Ca3 Ga4 Ni2 (C2/m)
functional: r2SCAN
unit-cell volume (Z = 2): 363.6 Å³

As4 Ge2 Hg1 In2 Si3 (Cc)
functional: r2SCAN
unit cell volume: 1169 Å³
number of atoms in the cell: 48

Ge1 Hg2 P4 Si1 (I-4)
functional: r²SCAN+rVV10
volume of the conventional unit cell: 429.3 Å³
number of atoms in the cell: 16

Mo1 O8 Pb2 S1 (I-4)
functional: r²SCAN+rVV10
unit cell volume: 336.0 Å³
number of formula units Z: 2

Al1 Au1 Pd2 (P4/mmm)
functional: r2SCAN
cell volume (Z = 1): 60.48 Å³
volume per atom: 15.12 Å³

Fe1 Mn2 N4 V1 (P4/mmm)
functional: r2SCAN
volume of the conventional unit cell (Z = 1): 72.48 Å³

FeSc2VO6 (P1)
functional: r²SCAN+U
unit cell volume (10 atoms): 109.7 Å³

In (R-3m)
functional: PBE+D3(BJ)
cell volume (hexagonal axes, 3 atoms): 79.47 Å³

F8 K2 Zn3 (C2/m)
functional: r2SCAN
volume of the unit cell: 394.2 Å³
number of atoms in the cell: 26
volume per atom: 15.16 Å³

Bi3 Cu1 Sm5 (P63/mcm)
functional: PBEsol
unit-cell volume: 486.0 Å³
number of formula units Z: 2

GaB2NAs2 (P3m1)
functional: HSE06
conventional cell volume: 78.14 Å³
number of formula units Z: 1

Ba1 F4 Hg1 (R-3m)
functional: r2SCAN
cell volume (hexagonal axes, 18 atoms): 304.4 Å³

AlIn2N2P (Imm2)
functional: PBEsol
unit cell volume: 198.4 Å³
number of formula units Z: 2

Au1 S1 Sc1 Te1 (R3m)
functional: PBE
unit cell volume (hexagonal axes, 12 atoms): 334.7 Å³
volume per atom: 27.89 Å³

Cu1 In1 Sn2 (P-6m2)
functional: r2SCAN
volume of the conventional unit cell (8 atoms): 188.9 Å³
volume per atom: 23.61 Å³

MnFe2N (C2221)
functional: r2SCAN
unit-cell volume (16 atoms): 174.1 Å³

α-Cu3V2O8
functional: r²SCAN+U
unit cell volume (13 atoms): 155.1 Å³

Mn1 Pt1 Sb1 (F-43m)
functional: revPBE
conventional cell volume (Z = 4): 248.1 Å³

Al4 As1 Sb3 (R-3m)
functional: r2SCAN
volume of the unit cell (hexagonal axes): 530.8 Å³
number of formula units Z: 3

Cu2 Ni1 Zn1 (P4/mmm)
functional: PBEsol
cell volume (4 atoms): 45.85 Å³

Ge1 Se1 Sn4 Te4 (R3m)
functional: HSE06+D3
unit cell volume (hexagonal axes): 865.5 Å³
number of atoms in the cell: 30
volume per atom: 28.85 Å³

As1 S1 Ti2 (P-6m2)
functional: r2SCAN
cell volume V: 64.52 Å³
number of atoms in the cell: 4
volume per atom: 16.13 Å³

YPSe3 (P21)
functional: r²SCAN+rVV10
unit cell volume (10 atoms): 260.9 Å³

Be1 Br1 N3 (P21/c)
functional: r²SCAN+rVV10
cell volume V (Z = 4): 321.8 Å³
volume per atom: 16.09 Å³